Computed values

Crystal & Symmetry & System & Functional & Remark & Mean lattice thermal conductivity at 300 K by the Boltzmann equation in r2SCAN+U [W/(m K)] & Lattice thermal conductivity in r2SCAN+U at 300 K in the worst direction [W/(m K)] & Ratio of the lattice thermal conductivity in r2SCAN+U at 300 K in the best direction to that in the worst \\
\hline
CaCo₅O₁₀ & No. 15 & temperature: 300 & Boltzmann equation in r2SCAN+U & without scattering by spins & 22.36 & 2.52 & 15.7 \\